Computed values

When KMnPuTe3 (P21/m) is calculated with r2SCAN+rVV10, the hole effective mass along [010] is 0.64 m_e.

We ran r2SCAN meta-GGA on Rb$_{4}$As$_{2}$O$_{7}$ (C2, monoclinic) and found that its effective mass of holes in the [10$\bar{1}$] direction is 9.0 m_e, its hole effective mass along [010] is 16 m_e and its hole effective mass at 21° from [101] is 48 m_e.

When Cs$_{2}$LuF$_{5}$ (C2/m, monoclinic) is calculated with r2SCAN meta-GGA, the hole effective mass along [010] is 43 m_e.

When La$_{2}$O$_{2}$Se (lanthanum oxyselenide) (P$\bar{3}$m1, trigonal) is calculated with r2SCAN meta-GGA, the hole effective mass in the ab plane is 0.88 m_e and the effective mass of holes in the c direction is 3.5 m_e.

When Ba5F2N4Pu (Amm2) is calculated with r2SCAN meta-GGA, the hole effective mass along [010] is 2.2 m_e and the effective mass of holes in the c direction is 3.8 m_e.

We ran r2SCAN+rVV10 on C$_{10}$H$_{28}$Cl$_{4}$P$_{4}$Si (P$\bar{1}$, triclinic) and found that its hole effective mass at 3° from the normal to the ac plane is 7.0 m_e and its hole eff. mass (15° from ab-plane normal) is 38 m_e.

When Br8CrCsZn2 (R-3) is calculated with r2SCAN+U+rVV10, the hole effective mass in the ab plane is 3.3 m_e and the effective mass of holes in the c direction is 45 m_e.

When Co2V2O7 (C2/m) is calculated with r2SCAN+U, the hole effective mass along [010] is 2.4 m_e and the hole effective mass along a is 4.5 m_e.